Computed values

[r2SCAN] Ca2Cu4SnGe3 (space group P-4m2): 4s-projected electron count per Ge site in the occupied bands = 1.6, DOS-weighted average of E − EF over occupied Ge 4s states = -8.63 eV, 4p-projected electron count per Ge site in the occupied bands = 3.5, DOS-weighted average of E − EF over occupied Ge 4p states = -2.92 eV